Computed values

- potassium beryllium tin telluride K2BeSnTe4 in I-42m: PBE0 unit cell volume (Z = 2) 523.4 Å³
- CsRb2InBr3Cl in Pm: HSE06 unit cell volume 336.0 Å³, number of atoms in the cell 8
- C2BiSbO6 in R3m: LDA unit cell volume (hexagonal axes, 30 atoms) 372.1 Å³
- In2SiF6 in Fm-3m: r2SCAN unit cell volume (36 atoms) 600.8 Å³, volume per atom 16.69 Å³
- scandium iron silicide Sc3Fe2Si4 in C2/m: r2SCAN unit cell volume (18 atoms) 282.8 Å³
- In3AsSb2 in P3m1: HSE06 unit cell volume (Z = 1) 197.2 Å³
- Sr2ZnTaO5F in Pc: r2SCAN unit cell volume 260.6 Å³, number of atoms in the cell 20
- copper tin antimonide Cu2SnSb in P-6m2: PBEsol unit cell volume 74.39 Å³, number of formula units Z 1
- SrPdZn2In intermetallic in Imm2: PBEsol unit cell volume 212.4 Å³, number of atoms in the cell 10
- monoclinic InSe in C2/m: optB88-vdW unit cell volume (Z = 4) 219.7 Å³
- Sc2SbTe3 in P2_1/m: r²SCAN+rVV10 unit cell volume 715.2 Å³, number of atoms in the cell 24
- barium zinc molybdenum oxide Ba2ZnMoO6 in Fm-3m: PET-OMat-S (machine-learned potential) unit cell volume (Z = 4) 553.4 Å³, volume per atom 13.84 Å³
- BaLaGa3O7 in Cmm2: r2SCAN unit cell volume 722.9 Å³, number of formula units Z 4, volume per atom 15.06 Å³
- potassium copper telluride KCuTe in P6_3/mmc: PBE unit cell volume 178.1 Å³, number of atoms in the cell 6
- calcium nickel tin germanide CaNiSnGe2 in Fmm2: r2SCAN unit cell volume (Z = 4) 400.7 Å³
- Au2In2BiSb in P-4m2: PET-OMat-S (machine-learned potential) unit cell volume 159.5 Å³, number of atoms in the cell 6
- MnFe3Ni12 in P4/mmm: PBEsol unit cell volume 170.7 Å³, number of atoms in the cell 16
- ordered Zr0.5Ti0.5O2 in Pc: LDA unit cell volume (12 atoms) 127.3 Å³
- W3Co2Ni intermetallic in P-3m1: LDA unit cell volume 76.05 Å³, number of formula units Z 1
- ZrNbCN in P4/nmm: r2SCAN unit cell volume (8 atoms) 94.16 Å³
- HfTiCSe in R3m: r2SCAN unit cell volume (hexagonal axes) 176.5 Å³, number of formula units Z 3, volume per atom 14.71 Å³
- LiYbBi intermetallic in Pnma: r²SCAN+rVV10 unit cell volume 296.5 Å³, number of atoms in the cell 12
- hafnium zirconium vanadium nitride Hf2Zr3VN6 in P-62m: PBEsol unit cell volume (12 atoms) 133.6 Å³
- Lu6Y6Ni2CuGa3Ge6 in Pm: r2SCAN unit cell volume 527.3 Å³, number of formula units Z 1, volume per atom 21.97 Å³